CdFe2S4 (space group P-3m1) / r2SCAN meta-GGA / unit cell volume (Z = 1): 150.6 Å³
GePb7Sn2 (space group Imm2) / PET-OMat-S (machine-learned potential) / unit cell volume (Z = 2): 798.6 Å³ / volume per atom: 39.93 Å³
LaPRu (space group P6_3/mmc) / GGA-PBEsol / unit cell volume (Z = 2): 119.7 Å³
AuLiPd6Pt4 (space group I4/mmm) / BEEF-vdW / volume of the unit cell: 379.0 Å³ / number of formula units Z: 2